First-principles data

compound  symmetry  method  remark  result
Bi2LaO4I  P4/mmm  r²SCAN+D4  -  conventional cell volume (8 atoms) 155.3 Å³
NiCoMn2Y2Ge4  C222  HSE  doubtful: the cell isn't fully relaxed  conventional cell volume 349.0 Å³; number of formula units Z 2
ZrTiN2  R-3m  r²SCAN+D3(BJ)-ATM  -  conventional cell volume (hexagonal axes) 128.6 Å³; number of formula units Z 3; volume per atom 10.71 Å³
Cu2Zn3Se5  R3m  r²SCAN  -  conventional cell volume (hexagonal axes) 649.5 Å³; number of formula units Z 3
V2CrNbTa2C4  Pm  MACE-MPA-0 (machine-learned potential)  -  conventional cell volume (Z = 1) 113.5 Å³
Sn3CdO4  Amm2  PBE+D3(BJ)  -  conventional cell volume (Z = 2) 275.1 Å³
GaSiO3  C2/c  r²SCAN  -  conventional cell volume (40 atoms) 446.8 Å³
Cd4Mg2YLiTe8  P-3m1  HSEsol  -  conventional cell volume 517.9 Å³; number of formula units Z 1
ZnCu2Pt2  I4/mmm  r²SCAN  -  conventional cell volume (10 atoms) 132.8 Å³
ZrHf3C2N2  P-6m2  r²SCAN+rVV10  -  conventional cell volume 96.72 Å³; number of formula units Z 1
Li2SiS3  Cmc21  HSE06+D3  -  conventional cell volume (Z = 4) 441.1 Å³
AuCeSb2  P4/nmm  r²SCAN  -  conventional cell volume 204.6 Å³; number of formula units Z 2
Sb2Te3 (antimony telluride)  Pnma  PBE+D3(BJ)  -  conventional cell volume 633.7 Å³; number of formula units Z 4; volume per atom 31.69 Å³
La3CSb  P63/mmc  r²SCAN+SOC  -  conventional cell volume (10 atoms) 272.6 Å³
InCo2Mg2  P4/mbm  r²SCAN  -  conventional cell volume (10 atoms) 168.8 Å³; volume per atom 16.88 Å³
InSi3N5  P212121  r²SCAN  -  conventional cell volume 421.6 Å³; number of atoms in the cell 36
SrCa4O5  I4/m  r²SCAN  -  conventional cell volume 289.6 Å³; number of atoms in the cell 20
Al5Cu2Rh5Nb2  P4mm  GGA-PBEsol  -  conventional cell volume (14 atoms) 191.0 Å³
MoNbN3  Cmcm  r²SCAN  -  conventional cell volume (20 atoms) 227.0 Å³
Be (beryllium)  P63/mmc  optB88-vdW  -  conventional cell volume 15.88 Å³; number of atoms in the cell 2; volume per atom 7.941 Å³
Pb4ZrHf3Mg8  I4/mmm  PET-MAD-S 1.6 (machine-learned potential)  -  conventional cell volume 708.5 Å³; number of formula units Z 2; volume per atom 22.14 Å³
Zr6Hf3N  Cmc21  SevenNet-0 (machine-learned potential)  -  conventional cell volume (40 atoms) 855.3 Å³
PtNiCu2  Pmm2  GGA-PBEsol  -  conventional cell volume (4 atoms) 48.55 Å³
TlP5 (thallium pentaphosphide)  Pmc21  r²SCAN  -  conventional cell volume (Z = 4) 570.5 Å³
V19S36  P1  r²SCAN  -  conventional cell volume 1004 Å³; number of atoms in the cell 55
Co2Lu2LaB2O3  I4/mmm  SOGGA  -  conventional cell volume (20 atoms) 240.3 Å³
HfZr2Se3Te3  Cm  r²SCAN+rVV10  -  conventional cell volume 514.1 Å³; number of formula units Z 2
AgCuF3  Pnma  r²SCAN  doubtful: it relaxed to a cell whose proportions differ from the given one's by over 8%  conventional cell volume 247.7 Å³; number of atoms in the cell 20; volume per atom 12.38 Å³
hexagonal indium nitride  -  revPBE  -  conventional cell volume (4 atoms) 66.93 Å³
YSc2InN4  P2/m  GGA-PBEsol  -  conventional cell volume 98.58 Å³; number of formula units Z 1
Co3Nb3Ge2Si  P-62m  PET-OMat-S (machine-learned potential)  -  conventional cell volume (Z = 1) 126.9 Å³
CdTlSb  Pnma  GGA-PBEsol  doubtful: it relaxed to a cell whose proportions differ from the given one's by over 8%  conventional cell volume (Z = 4) 334.0 Å³